First-principles data

- Mn2(AsO4)(OH) in No. 58: r²SCAN+U entropy of lattice vibrations at 50 K 13.5 J/(mol K), entropy of lattice vibrations at 100 K 46.8 J/(mol K), entropy of lattice vibrations at 200 K 116.1 J/(mol K), entropy of lattice vibrations at 298 K 174.6 J/(mol K), entropy of lattice vibrations at 600 K 300.6 J/(mol K), entropy of lattice vibrations at 1000 K 405.0 J/(mol K)
- Na2UO2Se2 in No. 12: r²SCAN entropy of lattice vibrations at 50 K 35.0 J/(mol K), entropy of lattice vibrations at 100 K 93.8 J/(mol K), entropy of lattice vibrations at 200 K 182.7 J/(mol K), entropy of lattice vibrations at 298 K 242.9 J/(mol K), entropy of lattice vibrations at 600 K 357.7 J/(mol K), entropy of lattice vibrations at 1000 K 445.2 J/(mol K)
- Tl3AsO4 in No. 173: r²SCAN entropy of lattice vibrations at 50 K 70.4 J/(mol K), entropy of lattice vibrations at 100 K 136.8 J/(mol K), entropy of lattice vibrations at 200 K 227.2 J/(mol K), entropy of lattice vibrations at 298 K 289.6 J/(mol K), entropy of lattice vibrations at 600 K 414.4 J/(mol K), entropy of lattice vibrations at 1000 K 512.8 J/(mol K)
- LiBaB3S6 in No. 9: r²SCAN entropy of lattice vibrations at 50 K 42 J/(mol K), entropy of lattice vibrations at 100 K 102 J/(mol K), entropy of lattice vibrations at 200 K 204 J/(mol K), entropy of lattice vibrations at 298 K 282 J/(mol K), entropy of lattice vibrations at 600 K 444 J/(mol K), entropy of lattice vibrations at 1000 K 576 J/(mol K)
- AlB2-type TaB2 in No. 191: r²SCAN entropy of lattice vibrations at 50 K 3.3 J/(mol K), entropy of lattice vibrations at 100 K 13.2 J/(mol K), entropy of lattice vibrations at 200 K 31.8 J/(mol K), entropy of lattice vibrations at 298 K 48.6 J/(mol K), entropy of lattice vibrations at 600 K 89.7 J/(mol K), entropy of lattice vibrations at 1000 K 125.1 J/(mol K) [experiment: standard entropy 44.4 J/(mol K) (298 K)]
- CdIn2SnAs4 in No. 121: r²SCAN+rVV10 entropy of lattice vibrations at 50 K 52.0 J/(mol K), entropy of lattice vibrations at 100 K 125.6 J/(mol K), entropy of lattice vibrations at 200 K 237.6 J/(mol K), entropy of lattice vibrations at 298 K 311.2 J/(mol K), entropy of lattice vibrations at 600 K 447.2 J/(mol K), entropy of lattice vibrations at 1000 K 548.0 J/(mol K)
- Ag2GeTeO6 in No. 146: r²SCAN entropy of lattice vibrations at 50 K 31 J/(mol K), entropy of lattice vibrations at 100 K 79 J/(mol K), entropy of lattice vibrations at 200 K 162 J/(mol K), entropy of lattice vibrations at 298 K 231 J/(mol K), entropy of lattice vibrations at 600 K 381 J/(mol K), entropy of lattice vibrations at 1000 K 502 J/(mol K)
- Ag2SeS3 in No. 9: r²SCAN entropy of lattice vibrations at 50 K 49.8 J/(mol K), entropy of lattice vibrations at 100 K 104.4 J/(mol K), entropy of lattice vibrations at 200 K 184.2 J/(mol K), entropy of lattice vibrations at 298 K 238.2 J/(mol K), entropy of lattice vibrations at 600 K 338.4 J/(mol K), entropy of lattice vibrations at 1000 K 414.0 J/(mol K)